Calculated properties

amorphous HfO₂-GeO₂ (molar ratio 95:5) | r2SCAN+rVV10 (remark: a learned potential made the glass; this method failed its lab check; its conductivities tend to be low) | κ at 300 K in the Allen-Feldman model 0.831 W/(m·K) | thermal diffusivity coefficient at 300 K 0.327 mm²/s
La5Si2As2 (Cmce) | r2SCAN+rVV10 | C11 118 GPa | C12 37.4 GPa | C13 41.7 GPa | C22 125 GPa | C23 38.5 GPa | C33 119 GPa